{"formula": "Rb4Li4SeSTe2", "sg": "I4mm", "xc": "PET-OMat-S (machine-learned potential)", "volume of the unit cell [Å³]": 704.5, "number of formula units Z": 2}
{"formula": "Sn₂InCuIr₂Ta₂Hf", "sg": "Imm2", "xc": "DFT (r2SCAN)", "unit-cell volume (Z = 2) [Å³]": 355.9}
{"formula": "Cd₅OS₄", "sg": "I4̄m2", "xc": "DFT (r2SCAN)", "conventional cell volume [Å³]": 466.1, "number of formula units Z": 2, "volume per atom [Å³]": 23.31}
{"formula": "monoclinic NiNaO₂", "xc": "DFT (LDA)", "cell volume V [Å³]": 74.72, "number of atoms in the cell": 8}
{"formula": "SnSc₂MgN₄", "sg": "Pmm2", "xc": "r2SCAN0", "cell volume [Å³]": 104.7, "number of formula units Z": 1, "volume per atom [Å³]": 13.09}
{"formula": "Pa₃LiK₄S₈", "sg": "R3̄m", "xc": "r2SCAN+rVV10", "unit cell volume (hexagonal axes, Z = 3) [Å³]": 1236}
{"formula": "Re₄W₃Al₄NaO₂₇", "sg": "P2₁", "xc": "DFT (r2SCAN)", "volume of the unit cell (Z = 2) [Å³]": 1010}
{"formula": "Ga₃BNP₃", "sg": "Amm2", "xc": "MACE-MPA-0 (machine-learned potential)", "unit-cell volume [Å³]": 256.2, "number of atoms in the cell": 16}
{"formula": "RbAgO2", "sg": "Cmcm", "xc": "DFT (r2SCAN)", "volume of the conventional unit cell [Å³]": 338.7, "number of formula units Z": 4}
{"formula": "Ti2Ta5Hf", "sg": "I4/mmm", "xc": "optB88-vdW", "volume of the conventional unit cell (Z = 2) [Å³]": 290.9}
{"formula": "AuCsC₂", "sg": "P4₂/mmc", "xc": "hybrid DFT (HSE06)", "unit-cell volume (8 atoms) [Å³]": 247.0}
{"formula": "PtNi₃N", "sg": "Pm3̄m", "xc": "DFT (r2SCAN)", "volume of the conventional unit cell (5 atoms) [Å³]": 53.65}